Calculated properties

r2SCAN with HSE06 band edges predicts that N_O in RbOH·H2O (Cmc2_1) (crystallographic site 4a located at 0, 0.47, 0.1) has a unpaired electrons (charge +1) of 2, a unpaired electrons (charge 0) of 1 and a unpaired electrons (charge -1) of 0.00.
r2SCAN with HSE06 band edges gives Fe_La in hexagonal La2O3 (remark: further charges may be stable) a unpaired electrons (charge +3) of 2, a unpaired electrons (charge +2) of 3, a unpaired electrons (charge +1) of 4, a unpaired electrons (charge 0) of 5, a unpaired electrons (charge -1) of 4 and a unpaired electrons (charge -2) of 3.
r2SCAN+rVV10 with HSE06 band edges gives Li_Cd in CdHgMg2Se4 (I-42m) a unpaired electrons (charge +1) of 0.00, a unpaired electrons (charge 0) of 1 and a unpaired electrons (charge -1) of 0.00.
r2SCAN with HSE06 band edges predicts that F on O's site in SrSeO4 (P21/c) (site 4e at 0.33 0.61 0.02) has a unpaired electrons (charge +1) of 0.00, a unpaired electrons (charge 0) of 1 and a unpaired electrons (charge -1) of 0.00.
r2SCAN+rVV10 with HSE06 band edges gives Ga_Ca in Ga2CaSe4 (I422) a unpaired electrons (charge +1) of 0.00, a unpaired electrons (charge 0) of 1 and a unpaired electrons (charge -1) of 0.00.
r2SCAN with HSE06 band edges predicts that Nb_Th in Mo4ThRb4O16 (C2/c) has a unpaired electrons (charge +1) of 0.00, a unpaired electrons (charge 0) of 1, a unpaired electrons (charge -1) of 2 and a unpaired electrons (charge -2) of 3.
r2SCAN+rVV10 with HSE06 band edges predicts that Cd vacancy in Cd5SeS4 (R3m) (site 3a at 0 0 0) (remark: further charges may be stable) has a unpaired electrons (charge +2) of 0.00, a unpaired electrons (charge -1) of 1 and a unpaired electrons (charge -2) of 0.00.
r2SCAN with HSE06 band edges gives V_Mg in Zn2MgS3 (Imm2) a unpaired electrons (charge +2) of 0.00, a unpaired electrons (charge -1) of 1 and a unpaired electrons (charge -2) of 0.00.